| Compound | Symmetry | Method | Exchange stiffness constant Aex [pJ/m] |
|---|---|---|---|
| SrEu2(AsO4)2 | R-3m | r²SCAN+U | 0.11 |